- AgCaPO4 (space group Cmcm): r2SCAN cell volume (Z = 4) 359.2 Å³, volume per atom 12.83 Å³
- ordered PbS0.25Se0.75 (space group C2/m): PBEsol cell volume 441.8 Å³, number of atoms in the cell 16, volume per atom 27.62 Å³
- Pt3Se4 (space group R-3m): vdW-DF-cx cell volume (hexagonal axes, Z = 3) 412.0 Å³
- ThCe3K3Se8 (space group R-3m): r²SCAN+rVV10 cell volume (hexagonal axes, 45 atoms) 1491 Å³
- Sr2ZnPAs (space group Cmc21): HSE06 cell volume 527.1 Å³, number of atoms in the cell 20, volume per atom 26.35 Å³
- ordered ZnSe0.5Te0.5 (space group Pmn21): optB88-vdW cell volume 217.3 Å³, number of atoms in the cell 8
- ordered Sn0.5Ge2.5N4 (space group F-43m): PBEsol cell volume 589.2 Å³, number of atoms in the cell 56
- AlGa2Sr4 (space group R-3m): HSE06 cell volume (hexagonal axes) 720.2 Å³, number of formula units Z 3
- LiSeAsS (space group Pm): r²SCANh+SOC cell volume 83.18 Å³, number of atoms in the cell 4
- rhombohedral perovskite CsGeCl3: PBEsol cell volume (hexagonal axes, 15 atoms) 442.0 Å³
- InAl3O6 (space group R3): r2SCAN cell volume (hexagonal axes) 282.6 Å³, number of formula units Z 3
- NbSe2 (space group R-3m): PBE+D3(BJ) cell volume (hexagonal axes) 191.7 Å³, number of atoms in the cell 9
- WAl3 (space group C2/m): r2SCAN cell volume 1444 Å³, number of formula units Z 24
- Al4Pt3Co (space group Im-3m): r2SCAN cell volume 221.4 Å³, number of atoms in the cell 16, volume per atom 13.84 Å³
- Sn3HfS8 (space group I-42m): PBEsol cell volume (Z = 2) 507.3 Å³, volume per atom 21.14 Å³
- ZrHfAs2P2 (space group Pm): PBE cell volume 215.1 Å³, number of formula units Z 2